DFT results

LaY3S6 (P21/m, monoclinic); DFT-r2SCAN; mean phonon frequency (La): 109 cm-1; mean phonon frequency (Y): 145 cm-1; mean phonon frequency (S): 227 cm-1
M'-type YbTaO4; DFT-r2SCAN; mean phonon frequency (Yb): 133 cm-1; mean phonon frequency (Ta): 185 cm-1; mean phonon frequency (O): 460 cm-1
Ba2CoReO6 (Fm-3m); r²SCAN+U; mean phonon frequency: 285 cm-1; Debye temperature of the mean phonon frequency: 547 K; widest phonon gap: 26 cm-1; zero point energy: 53.0 meV/atom; isochoric specific heat at 298 K: 0.337 J/(g K)
BaPbGeO4 (P212121); DFT-r2SCAN; mean phonon frequency (Ba): 105 cm-1; mean phonon frequency (Pb): 83 cm-1; mean phonon frequency (Ge): 292 cm-1; mean phonon frequency (O): 395 cm-1
Tl2MnSnTe4 (I-42m, tetragonal); r²SCAN+rVV10; mean phonon frequency: 87 cm-1; Debye temperature of the mean phonon frequency: 167 K; widest phonon gap: 18 cm-1; zero point energy: 16.2 meV/atom; isochoric specific heat at 298 K: 0.179 J/(g K)
SrZn2 (Imma, orthorhombic); DFT-r2SCAN; mean phonon frequency (Sr): 102 cm-1; mean phonon frequency (Zn): 105 cm-1
BaGdO2 (R-3m); DFT-r2SCAN; mean phonon frequency (Ba): 105 cm-1; mean phonon frequency (Gd): 126 cm-1; mean phonon frequency (O): 317 cm-1
Ba3TlBr (P21/m, monoclinic); r²SCAN+rVV10; mean phonon frequency (Ba): 65 cm-1; mean phonon frequency (Tl): 53 cm-1; mean phonon frequency (Br): 80 cm-1
Mg2ZnSb2 (Ibam, orthorhombic); DFT-r2SCAN; mean phonon frequency: 130 cm-1; Debye temperature of the mean phonon frequency: 250 K; widest phonon gap: 0 cm-1; zero point energy: 24.3 meV/atom; isochoric specific heat at 298 K: 0.336 J/(g K)
CaSc3(BO3)4 (R32); DFT-r2SCAN; mean phonon frequency (Ca): 155 cm-1; mean phonon frequency (Sc): 242 cm-1; mean phonon frequency (B): 849 cm-1; mean phonon frequency (O): 467 cm-1
ordered KTe0.5S1.5 (P21/c, monoclinic); r²SCAN+rVV10; mean phonon frequency (K): 117 cm-1; mean phonon frequency (Te): 124 cm-1; mean phonon frequency (S): 199 cm-1
monoclinic Cr3Se4 (C2/m, monoclinic); DFT-r2SCAN; mean phonon frequency (Cr): 196 cm-1; mean phonon frequency (Se): 148 cm-1
InSe (Pnnm); r²SCAN+rVV10; mean phonon frequency (In): 110 cm-1; mean phonon frequency (Se): 141 cm-1
Ba5Ho8Mn4O21 (I4/m, tetragonal); r²SCAN+U; mean phonon frequency (Ba): 100 cm-1; mean phonon frequency (Ho): 143 cm-1; mean phonon frequency (Mn): 229 cm-1; mean phonon frequency (O): 366 cm-1
K2MnCl6 (Fm-3m); r²SCAN+U; mean phonon frequency (K): 79 cm-1; mean phonon frequency (Mn): 256 cm-1; mean phonon frequency (Cl): 161 cm-1
LiBaMnO3 (Cmcm, orthorhombic); r²SCAN+U; mean phonon frequency (Li): 383 cm-1; mean phonon frequency (Ba): 95 cm-1; mean phonon frequency (Mn): 289 cm-1; mean phonon frequency (O): 365 cm-1
TmRh3C (Pm-3m); DFT-r2SCAN; mean phonon frequency (Tm): 108 cm-1; mean phonon frequency (Rh): 144 cm-1; mean phonon frequency (C): 483 cm-1
Mn2(HPO3)F2 (Pnma, orthorhombic); r²SCAN+U; mean phonon frequency (Mn): 193 cm-1; mean phonon frequency (H): 1462 cm-1; mean phonon frequency (P): 583 cm-1; mean phonon frequency (O): 485 cm-1; mean phonon frequency (F): 261 cm-1
BiInGa2S6 (C2/c, monoclinic); DFT-r2SCAN; mean phonon frequency (Bi): 77 cm-1; mean phonon frequency (In): 105 cm-1; mean phonon frequency (Ga): 175 cm-1; mean phonon frequency (S): 232 cm-1
ScFe2Si2 (Pbcm, orthorhombic); DFT-r2SCAN; mean phonon frequency: 273 cm-1; Debye temperature of the mean phonon frequency: 524 K; widest phonon gap: 8 cm-1; zero point energy: 50.8 meV/atom; isochoric specific heat at 298 K: 0.503 J/(g K)
Fe3BO6 (Pnma); r²SCAN+U; mean phonon frequency (Fe): 252 cm-1; mean phonon frequency (B): 790 cm-1; mean phonon frequency (O): 488 cm-1
YInTeO6 (P-31c, trigonal); DFT-r2SCAN; mean phonon frequency (Y): 171 cm-1; mean phonon frequency (In): 179 cm-1; mean phonon frequency (Te): 261 cm-1; mean phonon frequency (O): 452 cm-1
rhombohedral LaAlO3 (R-3c, rhombohedral); DFT-r2SCAN; mean phonon frequency (La): 137 cm-1; mean phonon frequency (Al): 429 cm-1; mean phonon frequency (O): 435 cm-1
Rb2CuCl4 (Cmce, orthorhombic); r²SCAN+rVV10; mean phonon frequency (Rb): 72 cm-1; mean phonon frequency (Cu): 151 cm-1; mean phonon frequency (Cl): 152 cm-1
YVO3 (C2/c, monoclinic); r²SCAN+U; mean phonon frequency (Y): 175 cm-1; mean phonon frequency (V): 308 cm-1; mean phonon frequency (O): 418 cm-1
KCO2N3 (P21/c, monoclinic); DFT-r2SCAN; mean phonon frequency (K): 107 cm-1; mean phonon frequency (C): 837 cm-1; mean phonon frequency (O): 464 cm-1; mean phonon frequency (N): 694 cm-1
Bi2OS2 (C2/m, monoclinic); r²SCAN+rVV10; mean phonon frequency (Bi): 89 cm-1; mean phonon frequency (O): 396 cm-1; mean phonon frequency (S): 209 cm-1
K2Sc2NpS6 (C2/m); r²SCAN+rVV10; mean phonon frequency (K): 122 cm-1; mean phonon frequency (Sc): 209 cm-1; mean phonon frequency (Np): 105 cm-1; mean phonon frequency (S): 228 cm-1
Sn5Se7 (C2/m, monoclinic); r²SCAN+rVV10; mean phonon frequency: 112 cm-1; Debye temperature of the mean phonon frequency: 215 K; widest phonon gap: 0 cm-1; zero point energy: 20.9 meV/atom; isochoric specific heat at 298 K: 0.254 J/(g K)
Sr7CaRh2O12 (R32, rhombohedral); DFT-r2SCAN; mean phonon frequency: 280 cm-1; Debye temperature of the mean phonon frequency: 537 K; widest phonon gap: 16 cm-1; zero point energy: 52.0 meV/atom; isochoric specific heat at 298 K: 0.439 J/(g K)
Mg2FeH6 (Fm-3m, cubic); DFT-r2SCAN; mean phonon frequency (Mg): 231 cm-1; mean phonon frequency (Fe): 288 cm-1; mean phonon frequency (H): 1147 cm-1
bulk Janus 2H-MoSeS; r²SCAN+rVV10; mean phonon frequency (Mo): 239 cm-1; mean phonon frequency (Se): 193 cm-1; mean phonon frequency (S): 314 cm-1